Crystal	Functional	Remark	ΔEv (ZnSnSb2 relative to AgAlTe2) [eV]	ΔEc (ZnSnSb2 relative to AgAlTe2) [eV]
chalcopyrite ZnSnSb2 (110)/chalcopyrite AgAlTe2 (110), coincidence cell 3	r2SCAN+rVV10	this method missed its lab check	0.76	-0.76